r2SCAN predicts that the (100) surface of Cu2GaAl3 (P-4m2) (ending in CuGaAl over CuAl2 and, on the other side, ending in CuAl2 over CuGaAl) has an avg. surface energy γs of 1.36 J/m^2 and a mean direction-averaged surface stress (tensile positive) of 1.3 N/m.
r2SCAN+rVV10 predicts that the tetragonal Ga2AlSb3 (001) surface (I-4m2, #119) (top layer a half-occupied layer of Ga, then Sb and Ga and, on the other side, top layer a half-occupied layer of Ga, then Sb and Al) has an avg. surface energy γs of 0.86 J/m^2, an empty surface state depth below EC of 0.42 eV and a mean direction-averaged surface stress (tensile positive) of 0.3 N/m.
r2SCAN+rVV10 predicts that the (001) surface of Cu2CdGeTeSe3 (Cm) (ending in half a plane of Cu over 2 Se and, on the other side, ending in half a plane of Cu over TeSe) has an avg. surface energy γs of 0.44 J/m^2 and a mean direction-averaged surface stress (tensile positive) of 0.2 N/m.
r2SCAN predicts that the α-barium dichromate (010) surface (top layer 2 O, then 4 O, 2 O and 2 Cr and, on the other side, top layer 2 O, then 2 O and Cr2O2) has an avg. surface energy γs of 0.32 J/m^2, an occupied surface-state energy relative to the VBM of 0.69 eV and a mean direction-averaged surface stress (tensile positive) of 0.3 N/m.
r2SCAN predicts that the orthorhombic ZrVAl (101) surface (Imma, #74) (top layer VAl2, then Zr and, on the other side, top layer Zr, then V) has an avg. surface energy γs of 1.99 J/m^2 and a mean direction-averaged surface stress (tensile positive) of 0.8 N/m.
r2SCAN predicts that the CrB-type tantalum monoboride (110) surface (top layer B, then B and, on the other side, top layer Ta, then Ta) has an avg. surface energy γs of 4.12 J/m^2 and a mean direction-averaged surface stress (tensile positive) of 3.1 N/m.
r2SCAN gives the cubic YRu2Zn20 (110) surface (Fd-3m, #227) (top layer 5 Zn, then 2 Zn and, on the other side, top layer YRuZn5, then 5 Zn) an avg. surface energy γs of 1.38 J/m^2 and a mean direction-averaged surface stress (tensile positive) of 0.9 N/m.
r2SCAN+rVV10 predicts that the tetragonal ordered HgTe0.75S0.25 (100) surface (P-4m2, #115) (top layer HgTe (out of Hg2TeS), then Hg2Te2 and, on the other side, top layer HgS (out of Hg2TeS), then Hg2Te2) has an avg. surface energy γs of 0.35 J/m^2 and a mean direction-averaged surface stress (tensile positive) of -0.1 N/m.